crystal	symmetry	case	theory	remark	result	measured
F-43m AlAs(110) on F-43m AlP(110)	-	-	hybrid DFT (HSE06)	-	VBO (AlAs − AlP) 0.69 eV	-
YB12(110) (Fm-3m)/Ca2Nb2O7(110) (Fd-3m)	-	-	r²SCAN+rVV10	-	shortest nearest-neighbour distance across the interface 1.45 Å; potential step due to the interface dipole -0.31 eV	-
Ca5(BO3)3F	Cm	-	DFT (r2SCAN)	-	ion-clamped dielectric constant 2.79; ionic part of the relative permittivity 7.63; index of refraction (n) 1.67; optical anisotropy Δn 0.052; sub-bandgap reflectance 0.063; electronic polarisability 20.2 Å³ per formula unit	size of the birefringence = 0.053 (single crystal, at 589 nm)
WSi2/CdS(000-1) stack	-	-	DFT (r2SCAN)	-	interfacial energy 1.63 J/m^2	-
K4Zr5O12	No. 164	-	DFT (r2SCAN)	-	m_e* in the ab plane 1.7 m_0; conduction-band effective mass along c 2.4 m_0	-
Mg5In6Al	Immm	neutral Al-on-Mg antisite (site 3 of 3), 36-atom cell	v2-sregTM	-	D(E) averaged from about 0.4 eV below to about 0.4 eV above E_F 0.410 states/eV per atom	-
Pb4HgSe3Te2	R3m	-	DFT (r2SCAN)	-	calculated E_gap 0.6 eV	-
RbKOsCl6	P312	-	r²SCAN+rVV10	-	average net Bader charge per Rb atom 0.89 e; average net Bader charge per K atom 0.86 e; average net Bader charge per Os atom 1.56 e; average net Bader charge per Cl atom -0.55 e	-
Sr5Pb3F	No. 140	-	DFT (r2SCAN)	-	Sr 4d partial density of states at the Fermi level per eV per Sr atom 0.31; Pb 6s partial density of states at the Fermi level per eV per Pb atom 0.003; Pb 6p partial density of states at the Fermi level per eV per Pb atom 0.79; F 2p partial density of states at the Fermi level per eV per F atom 0.007	-
YBS3	No. 14	-	DFT (r2SCAN)	-	B_0 60 GPa	-
C4H6FKN2O6S	P-1	electrons	r²SCAN + spin-orbit coupling	The electrons are so heavy that they may hop rather than move in bands, which the calculation assumes	thermoelectric power at 600 K and a carrier density of 1e+18 cm⁻³ -764 uV/K; thermoelectric power at 600 K and a carrier density of 1e+19 cm⁻³ -565 uV/K; thermoelectric power at 600 K and a carrier density of 1e+20 cm⁻³ -366 uV/K; thermoelectric power at 600 K and a carrier density of 1e+21 cm⁻³ -161 uV/K	-
NbV2Ga2	P4/mbm	-	DFT (r2SCAN)	-	CIELAB lightness L* 78; a* 1; CIELAB b* 1; chroma C* 1	-
HfPTe	No. 71	-	DFT (r2SCAN)	-	Re(ε) at 633 nm 12; dielectric loss factor ε″ at 633 nm wavelength 9.4	-
CuAl2-type Ta2Ni	-	+3% biaxial strain parallel to (001), zero out-of-plane strain	PET-MAD-S 1.6 (machine-learned potential)	-	wavenumber of the lowest-lying optical phonon at the Brillouin zone centre (negative if imaginary) 90.17 1/cm	-
CdAlIO6	No. 163	-	DFT (r2SCAN)	-	closest I–O contact distance 1.88 Å; closest Al–O contact distance 1.90 Å; closest Cd–O contact distance 2.32 Å	-
Tb2RuB6	No. 55	-	DFT (r2SCAN)	-	C44 188 GPa; C55 193 GPa; C66 207 GPa	-